compound, space group, case, functional, remark, result
Ba4InO (010) surface, No. 63, "top layer 2 Ba, then In", r2SCAN+rVV10, -, work function 2.3 eV
In3AsSe2S, No. 31, -, r2SCAN+rVV10 and r2SCAN, signs depend on the cell's orientation, piezoelectric strain coefficient (d15) -7.0 pC/N; piezoelectric strain coefficient (d24) -14.9 pC/N; piezoelectric strain coefficient (d31) 1.0 pC/N; piezoelectric strain coefficient (d32) -3.3 pC/N; piezoelectric strain coefficient (d33) 1.6 pC/N
"film of CuAlTe2(001) (I-42d) on CdS(100) (F-43m), lattice match 2", -, -, r2SCAN+rVV10 with HSE06 band edges, not checked against measurements, valence offset (film less substrate) 1.58 eV; conduction offset (film less substrate) 1.58 eV
NiRh2In3, No. 164, -, DFT (r2SCAN), -, colour CIELAB (L*) 72; colour CIELAB (a*) 4; colour CIELAB (b*) 4; colour CIELAB (C*) 6
ScNbSi2O8, No. 119, -, hybrid DFT (HSE06), -, electronic permittivity 4.05; refractive index 2.01; birefringence 0.071; reflectance below the gap 0.113; electronic polarisability 15.0 Å³ per formula unit
HgMoO4, No. 88, -, AFQMC on cohesion (against r2SCAN), -, correction by AFQMC to the cohesive energy 0.03 eV per atom
TmFe2O4, No. 166, -, DFT (r2SCAN), -, volume 12 Å³ per atom
Mg5Zr, No. 123, -, DFT (r2SCAN), -, permittivity at 633 nm (ε1) -28; permittivity at 633 nm (ε2) 30
monoclinic HfO2, No. 14, C(O)-Nb(Hf), PBE0, -, binding energy (positive if they attract) (C_O(+3) + Nb_Hf(+1) → C_O–Nb_Hf(+4)) -0.24 eV; binding energy (positive if they attract) (C_O(+2) + Nb_Hf(+1) → C_O–Nb_Hf(+3)) 0.53 eV; binding energy (positive if they attract) (C_O(+1) + Nb_Hf(+1) → C_O–Nb_Hf(+2)) 0.77 eV; binding energy (positive if they attract) (C_O(-2) + Nb_Hf(+1) → C_O–Nb_Hf(-1)) 1.72 eV; binding energy (positive if they attract) (C_O(-2) + Nb_Hf(0) → C_O–Nb_Hf(-2)) 0.49 eV; binding energy (positive if they attract) (C_O(-2) + Nb_Hf(-1) → C_O–Nb_Hf(-3)) -0.48 eV
NaMoSbO5, No. 14, -, DFT (r2SCAN), -, "electrons per atom (filled shells, Mo 4d) 3.4; band centre from the valence band top (filled shells, Mo 4d) -4.15 eV; electrons per atom (filled shells, Sb 5s) 1.5; band centre from the valence band top (filled shells, Sb 5s) -5.45 eV; electrons per atom (filled shells, Sb 5p) 1.5; band centre from the valence band top (filled shells, Sb 5p) -3.22 eV"
BaSnF4, No. 166, -, DFT (r2SCAN), -, "electrons per atom (filled shells, Ba 5p) 5.9; band centre from the valence band top (filled shells, Ba 5p) -10.69 eV; electrons per atom (filled shells, Sn 5s) 1.9; band centre from the valence band top (filled shells, Sn 5s) -3.33 eV; electrons per atom (filled shells, Sn 5p) 0.7; band centre from the valence band top (filled shells, Sn 5p) -4.11 eV"
ZrCuZn2, No. 216, -, DFT (r2SCAN), -, interband ε2 (3 eV) 15; interband ε2 (5 eV) 14